Calculated properties

Formula  Symmetry  Theory  Result
Y7Pd2S2  Imm2  GGA-PBEsol  conventional cell volume 516.7 Å³; number of formula units Z 2
SnBa₃Te₄  P4/mmm  r2SCAN+rVV10  conventional cell volume (Z = 1) 325.1 Å³
Be₄URbP₄  P4/mmm  r²SCAN  conventional cell volume (10 atoms) 170.3 Å³
Cu3Au-type RhMn₃  -  r²SCAN  conventional cell volume (4 atoms) 56.20 Å³